Calculated properties

Calculations on ordered Rb0.75K0.25I (Cmmm, no. 65) (-3% biaxial strain parallel to (001)) with WC yield a calculated band gap E_g of 3.99 eV.